Simulation summary

Crystal & Symmetry & Functional & Remark & Result \\
\hline
La$_4$CoIn & C2/m & r²SCAN+rVV10 & - & unit-cell volume 708.0 Å³; number of atoms in the cell 24 \\
SO$_3$ & Pnma & HSE06 & doubtful: it relaxed to a cell whose proportions differ from the given one's by over 8% & unit cell volume (16 atoms) 206.6 Å³ \\
BaSbO$_3$ & C2/m & MACE-MPA-0 (machine-learned potential) & - & unit-cell volume 319.2 Å³; number of atoms in the cell 20; volume per atom 15.96 Å³ \\
ReCrO$_6$ & P4/mmm & PBE & doubtful & unit cell volume (Z = 1) 102.1 Å³; volume per atom 12.76 Å³ \\
LaPd$_4$Pt & Cmmm & PET-OMat-S (machine-learned potential) & - & conventional cell volume (12 atoms) 225.6 Å³; volume per atom 18.80 Å³ \\
CaCoRu$_2$B$_2$ & Cmmm & r2SCAN & - & unit-cell volume (12 atoms) 151.4 Å³ \\
La$_4$P$_3$Se & I4/mmm & LAK & - & unit cell volume 462.2 Å³; number of atoms in the cell 16 \\
La$_4$Sc & I4/m & r2SCAN & - & conventional cell volume 342.1 Å³; number of atoms in the cell 10 \\
TaNb2Cr2N5 & Imm2 & PBEsol & - & conventional cell volume 195.5 Å³; number of formula units Z 2 \\
SnSi9 & I-4 & MS1 & - & cell volume V 427.8 Å³; number of formula units Z 2 \\
CsLiMnS$_2$ & I$\bar{4}$m2 & r2SCAN & - & cell volume V 240.3 Å³; number of atoms in the cell 10 \\
Ge₃SSeTe & Cm, monoclinic & PW91 & - & unit cell volume 299.9 Å³; number of formula units Z 2 \\
Pb$_7$Ge$_4$Si & P3m1 & r2SCAN & - & cell volume V 397.0 Å³; number of formula units Z 1 \\
Na$_2$TaNbTe$_4$ & Pmmn & r²SCAN+rVV10 & - & cell volume V (16 atoms) 398.9 Å³ \\
CsAcSnSe$_3$ & P2$_1$/m & r²SCAN+rVV10 & - & volume of the unit cell 464.0 Å³; number of atoms in the cell 12 \\
SnSi3Ge4 & P3m1 & PET-OMat-S (machine-learned potential) & - & volume of the unit cell 191.2 Å³; number of formula units Z 1 \\